1. 1T-Nb2CS2 (P-3m1): HSEsol calculated energy gap 0.00 eV [expt.: Nb2CS2 (MXene): band gap 0 eV (a metal, no gap)]
2. F5P (I4/m, tetragonal): hybrid DFT (HSE06) calculated energy gap 8.98 eV
3. AsBi2K8Rb4Sb (Imm2, orthorhombic), under 4 GPa: hybrid DFT (HSE06) calculated energy gap 1.01 eV
4. MnSnNi6 (P4/mmm), 2 + 2 superlattice: DFT (PBEsol) calculated energy gap 0.00 eV
5. GePbRb2Se4Sn (Cm, monoclinic): hybrid DFT (HSE06) calculated energy gap 1.30 eV
6. Cs2PdSe8 (I41/acd): HSEsol calculated energy gap 2.12 eV
7. alpha-Bi2O3 (P2_1/c, monoclinic): LAK calculated energy gap 2.95 eV [expt.: band gap 2.9 eV]
8. AgCsNpSe3 (Cmcm, orthorhombic): hybrid DFT (HSE06) calculated energy gap 1.62 eV
9. chalcopyrite As2GeZn: hybrid DFT (HSE06) calculated energy gap 1.04 eV [expt.: band gap 1.15 eV]
10. HfTiPd (I4mm): DFT (r2SCAN) calculated energy gap 0.00 eV
11. KO2 (C2/c, monoclinic): hybrid DFT (HSE06) calculated energy gap 2.79 eV
12. InGa4As2Sb3 (Imm2): HISS calculated energy gap 0.84 eV
13. Bi2CuF12 (P-1): r2SCAN+rVV10 calculated energy gap 0.77 eV
14. RhAg4 (I4/m): LDA+SOC calculated energy gap 0.00 eV
15. Ga3Al3N2As4 (P3m1), on the lattice of In3Al3N2As4: hybrid DFT (HSE06) calculated energy gap 0.00 eV
16. BrIn5S5 (Pmn2_1, orthorhombic): hybrid DFT (HSE06) calculated energy gap 1.76 eV